Simulation summary

Compound, Symmetry, Theory, Result
Bi2S2Te, "I4/mmm, tetragonal", SG4, density of states within about 0.2 eV of the Fermi level 0.306 states/eV per atom
CaHfGa, "P4/nmm, tetragonal", DFT-HSE06, density of states within about 0.2 eV of the Fermi level 0.367 states/eV per atom; shear modulus (Hill average) 27.54 GPa; Young's modulus (Hill average) 70.11 GPa; elastic constant C11 110.3 GPa; elastic constant C12 6.85 GPa; elastic constant C13 38.04 GPa